CuZn2Ga6 (R3) by DFT-r2SCAN => electronic density of states at the Fermi level N(EF) 0.30 per eV per atom
TaNb5C6 (C2/m) by DFT-r2SCAN => electronic density of states at the Fermi level N(EF) 0.33 per eV per atom